Calculated properties

- Sr5YZn6 (Cmmm): r2SCAN meta-GGA shear elastic modulus 20.6 GPa, Young's modulus of elasticity 51.1 GPa, Poisson's ratio ν 0.24, crystal density 4.56 g/cm3, bulk modulus under hydrostatic loading 32.2 GPa, universal anisotropy factor A_U 0.14
- MnNi8Pt2Pd (Amm2): r2SCAN meta-GGA V/N 12.1 A^3/atom
- Nb2CN (Cmc21): PET-OMAD-S (machine-learned potential) V/N 11.0 A^3/atom
- Cs6MgTl6Sn6 (R-3): r2SCAN meta-GGA incompressibility 14 GPa
- Ti4MnBe3 (P4/mmm): r2SCAN meta-GGA average Bader volume of Ti 11.3 Å³, average Bader volume of Mn 16.9 Å³, average Bader volume of Be 13.4 Å³
- Ca2PdGe3 (P6/mmm): r2SCAN meta-GGA reflectivity at 450 nm 47 %, reflectivity at 550 nm 44 %, reflectivity at 633 nm 37 %, reflectivity at 650 nm 36 %
- (010)-oriented Sc3SiTe2 surface (C2/m), t_film = 6.0 Å: HSE12 (remark: doubtful: it includes the strain energy of another functional's geometry) surface formation energy 1.50 J/m²
- TiAlO3 (Pnma), (001) in-plane biaxial strain of +4.5%: SCAN reflectance R at λ = 589 nm 10.05 %, n at 589 nm 1.926, extinction coefficient at 589 nm 0.050, n at 193 nm 2.234, extinction coefficient at 193 nm 1.307
- Mg5InAl2 (I4/mcm): r2SCAN meta-GGA In 5s partial density of states at the Fermi level per eV per In atom 0.061, In 5p partial density of states at the Fermi level per eV per In atom 0.57, Al 3p partial density of states at the Fermi level per eV per Al atom 0.63
- In3O3(PO4) (R3m): r2SCAN meta-GGA (remark: without LO-TO splitting) highest phonon wavenumber at q = 0 (without LO–TO splitting) 1043 1/cm
- GeSiSe3 (C2/m): r2SCAN+rVV10 Ge 4s PDOS per atom integrated over occupied states 1.8, VBM-referenced center of mass of the occupied Ge 4s partial DOS -6.99 eV, Ge 4p PDOS per atom integrated over occupied states 2.0, Si 3p PDOS per atom integrated over occupied states 2.3, Se 4p PDOS per atom integrated over occupied states 4.4, VBM-referenced center of mass of the occupied Se 4p partial DOS -3.21 eV
- amorphous Ta55Ti38Al7 oxide: r2SCAN+rVV10 (remark: a learned potential made the glass) mass per unit volume 6.220 g/cm3, Young's modulus of elasticity 100.958 GPa, average cation CN 5.545, average bond length 1.943 Å, energy of formation from the elements -3.118 eV atom⁻¹